Ge₂ON₂ (Cmc2₁), vacancy on the N sublattice; r²SCAN with HSE06 band edges (remark: further charges may be stable); zero phonon line (hole capture at charge 0) 2.56 eV; relaxation energy (hole capture at charge 0) 1.18 eV; mean phonon energy (hole capture at charge 0) 47 meV; classical barrier to nonradiative capture (hole capture at charge 0) 0.40 eV; emission peak if radiative (hole capture at charge 0) 1.38 eV; emission width at 300 K (hole capture at charge 0) 0.66 eV
La₂NiScS₅ (Cmc2₁); DFT-r2SCAN; elastic constant (C11) 157 GPa; elastic constant (C12) 53.1 GPa; elastic constant (C13) 58.2 GPa; elastic constant (C22) 143 GPa; elastic constant (C23) 54.6 GPa; elastic constant (C33) 116 GPa
CaAuGa₂ (Cmcm); DFT-r2SCAN; unscreened plasma energy of free electrons 5.00 eV; least unscreened plasma energy over polarisations 4.64 eV; lowest plasmon 13.18 eV; plasmonic quality −ε1/ε2 at 633 nm 0.14; sunlight absorbed by an opaque piece 40 %; daylight through a 10 nm film 24 %
La₃Rh₇Sn₂ (R3̄m); DFT-r2SCAN; plasma frequency 2.49 eV; rms Fermi velocity 2.06 ×10⁵ m/s; resistivity times mean free path 18.5 ×10⁻¹⁶ Ω m²; lowest plasma frequency 2.33 eV; highest plasma frequency 2.80 eV; resistivity times mean free path along best axis 14.7 ×10⁻¹⁶ Ω m²
Ag2CoV2Se6 (C2/m); DFT-r2SCAN; electrons per atom (filled shells, Ag 4d) 9.8; band centre from the Fermi level (filled shells, Ag 4d) -4.03 eV; electrons per atom (filled shells, Co 3d) 7.7; band centre from the Fermi level (filled shells, Co 3d) -1.88 eV; electrons per atom (filled shells, V 3d) 3.7; band centre from the Fermi level (filled shells, V 3d) -2.07 eV
amorphous 74.2HfO₂-15.1La₂O₃-10.7Al₂O₃ (mol%); r²SCAN+rVV10 (remark: a learned potential made the glass); density 7.690 g/cm³; Young's modulus 122.997 GPa; mean coordination of the cations 6.168; mean bond length 2.177 Å; formation energy -3.664 eV/atom
Y₂AsO (Pmmn); DFT-r2SCAN; interband ε2 (0.5 eV) 1.8; interband ε2 (0.75 eV) 1.6; interband ε2 (1 eV) 6.7; interband ε2 (1.25 eV) 13; interband ε2 (1.5 eV) 6.0; interband ε2 (2 eV) 3.9
Co₂CrGa (P4/mmm); DFT-r2SCAN; permittivity at 633 nm (ε1) 14; permittivity at 633 nm (ε2) 25
ordered Sn₀.₂Si₀.₃Ge₀.₅ (R3m), +1.5% shear strain between [0001] and [1-100]; DFT-PBEsol (remark: without LO-TO splitting); highest zone-center phonon 381 cm⁻¹
chalcopyrite AgAlSe₂, -1% uniaxial strain along [001]; PET-OMat-S (machine-learned potential); lowest optical phonon at the zone centre (negative if imaginary) 27.11 cm⁻¹
LaYSbTe (R3m); DFT-r2SCAN; volume 32 Å³ per atom
CaRhGa (P4/nmm); DFT-r2SCAN; field gradient Vzz (Ca) -1.33 ×10²¹ V/m²; field gradient's asymmetry (Ca) 0.00; quadrupole coupling size (Ca) 1.31 MHz; highest NQR line (Ca) 0.281 MHz; field gradient Vzz (Rh) 6.95 ×10²¹ V/m²; field gradient's asymmetry (Rh) 0.00